Within r2SCAN, LiTiCoSi (space group F$\bar{4}$3m) is found to have an energy above hull (E$_{hull}$) of 0.0 meV per atom, an E$_{coh}$ per atom of 4.50 eV/atom and a density of 5.08 g cm⁻³.
Within r2SCAN+U, Ce$_2$PuO$_4$Se (space group P4/mmm) is found to have an energy above hull (E$_{hull}$) of 5 meV per atom and a density of 8.02 g cm⁻³.
Within r2SCAN+rVV10, Cs$_2$IrOCl$_5$ (space group Cmcm) is found to have an energy above hull (E$_{hull}$) of 34 meV per atom, an E$_{coh}$ per atom of 3.54 eV/atom, a density of 4.39 g cm⁻³ and a formation energy with SOC of -1.482 eV/atom.
FrCoP (space group C2/m) was studied in r2SCAN+rVV10, where its energy above hull (E$_{hull}$) equals 87 meV per atom, its density equals 5.63 g cm⁻³ and its formation energy with SOC equals -0.368 eV/atom.